Calculated properties

HSE06 + SOC predicts that conduction electrons in titanium tin oxide TiSnO3 in P21/m, no. 11 has a Seebeck coefficient at 600 K (doping 1e+18 per cm³) of -811 μV/K, a Seebeck coefficient at 600 K (doping 1e+19 per cm³) of -613 μV/K, a Seebeck coefficient at 600 K (doping 1e+20 per cm³) of -415 μV/K and a Seebeck coefficient at 600 K (doping 1e+21 per cm³) of -223 μV/K.

r²SCAN + SOC gives conduction electrons in barium scandium indium sulfide Ba2ScInS5 in Cmc21, no. 36 a Seebeck coefficient at 600 K (doping 1e+18 per cm³) of -559 μV/K, a Seebeck coefficient at 600 K (doping 1e+19 per cm³) of -362 μV/K, a Seebeck coefficient at 600 K (doping 1e+20 per cm³) of -180 μV/K and a Seebeck coefficient at 600 K (doping 1e+21 per cm³) of -42 μV/K.

r²SCAN + SOC gives hole transport in Sb1 Sc1 Te3 in Pnma, no. 62 (remark: The undoped crystal's own electrons and holes change the coefficient by 10 μV/K or more up to 10¹⁸ per cm³ at 600 K and up to 10¹⁹ at 900 K, and the second set's often at heavier doping and lower temperature too. Those values hang on the gap, and on giving electrons and holes the same relaxation time. r2SCAN usually makes a gap too narrow. HSE06 gives these bands a gap of 0.95 eV) a Seebeck coefficient at 600 K (doping 1e+18 per cm³) of 584 μV/K, a Seebeck coefficient at 600 K (doping 1e+19 per cm³) of 413 μV/K, a Seebeck coefficient at 600 K (doping 1e+20 per cm³) of 224 μV/K and a Seebeck coefficient at 600 K (doping 1e+21 per cm³) of 62 μV/K.

r²SCAN + SOC gives hole transport in calcium indium sulfide Ca2In2S5 in P-3m1, no. 164 (remark: The undoped crystal's own electrons and holes change the coefficient by 10 μV/K or more up to 10¹⁸ per cm³ at 900 K, and the second set's often at heavier doping and lower temperature too. Those values hang on the gap, and on giving electrons and holes the same relaxation time. r2SCAN usually makes a gap too narrow. HSE06 gives these bands a gap of 1.64 eV) a Seebeck coefficient at 600 K (doping 1e+18 per cm³) of 634 μV/K, a Seebeck coefficient at 600 K (doping 1e+19 per cm³) of 436 μV/K, a Seebeck coefficient at 600 K (doping 1e+20 per cm³) of 243 μV/K and a Seebeck coefficient at 600 K (doping 1e+21 per cm³) of 67 μV/K.

HSE06 + SOC gives conduction electrons in thallium zirconium sulfide Tl2ZrS3 in P21/m, no. 11 a Seebeck coefficient at 600 K (doping 1e+18 per cm³) of -641 μV/K, a Seebeck coefficient at 600 K (doping 1e+19 per cm³) of -444 μV/K, a Seebeck coefficient at 600 K (doping 1e+20 per cm³) of -257 μV/K and a Seebeck coefficient at 600 K (doping 1e+21 per cm³) of -102 μV/K.

r²SCAN + SOC gives conduction electrons in wurtzstannite Cu2HgGeS4 (remark: The undoped crystal's own electrons and holes change the coefficient by 10 μV/K or more up to 10¹⁸ per cm³ at 600 K and up to 10¹⁹ at 900 K, and the second set's often at heavier doping and lower temperature too. Those values hang on the gap, and on giving electrons and holes the same relaxation time. r2SCAN usually makes a gap too narrow. HSE06 gives these bands a gap of 1.18 eV) a Seebeck coefficient at 600 K (doping 1e+18 per cm³) of -260 μV/K, a Seebeck coefficient at 600 K (doping 1e+19 per cm³) of -141 μV/K and a Seebeck coefficient at 600 K (doping 1e+20 per cm³) of -53 μV/K.

r²SCAN + SOC gives hole transport in Ge1 N4 Si1 Zn2 in I-4, no. 82 a Seebeck coefficient at 600 K (doping 1e+18 per cm³) of 830 μV/K, a Seebeck coefficient at 600 K (doping 1e+19 per cm³) of 632 μV/K, a Seebeck coefficient at 600 K (doping 1e+20 per cm³) of 434 μV/K and a Seebeck coefficient at 600 K (doping 1e+21 per cm³) of 238 μV/K.

r²SCAN + SOC predicts that hole transport in Ge3 Se1 Te2 in C2/m, no. 12 (remark: The undoped crystal's own electrons and holes change the coefficient by 10 μV/K or more up to 10¹⁸ per cm³ at 300 K, up to 10¹⁹ at 600 K and up to 10²⁰ at 900 K, and the second set's often at heavier doping and lower temperature too. Those values hang on the gap, and on giving electrons and holes the same relaxation time. r2SCAN usually makes a gap too narrow. HSE06 gives these bands a gap of 0.31 eV) has a Seebeck coefficient at 600 K (doping 1e+18 per cm³) of 91 μV/K, a Seebeck coefficient at 600 K (doping 1e+19 per cm³) of 165 μV/K, a Seebeck coefficient at 600 K (doping 1e+20 per cm³) of 156 μV/K and a Seebeck coefficient at 600 K (doping 1e+21 per cm³) of 65 μV/K.